{"formula": "NiAg", "sg": "P-6m2", "xc": "GGA-PBE", "remark": "doubtful", "total magnetic moment per formula unit [μB]": 0.17}
{"formula": "Ti3V3Sn2", "sg": "R32", "xc": "r²SCAN", "magnetic moment [μB per formula unit]": 0.00}
{"formula": "Rh2InSi", "sg": "Pmmn", "xc": "r²SCAN", "net moment per formula unit [μB]": 0.00}
{"formula": "Mn3FeCo10", "sg": "Pm", "xc": "HSE", "remark": "another spin order may be lower", "net moment [μB/formula unit]": 30.93}
{"formula": "Zr2SnO6", "sg": "P42/mnm", "xc": "HSE", "net moment per formula unit [μB]": 0.00}
{"formula": "CsCl-type CsH", "sg": "Pm-3m", "xc": "r²SCAN", "magnetic moment per formula unit [μB]": 0.00}
{"formula": "Ra2GdBiO6", "sg": "R-3", "xc": "r²SCAN", "total magnetic moment [μB/formula unit]": 0.00}
{"formula": "LaTi2Bi2O2", "sg": "P4/nmm", "xc": "r2SCAN+rVV10", "remark": "the magnetic order is undecided", "net magnetic moment [μB/formula unit]": 0.83}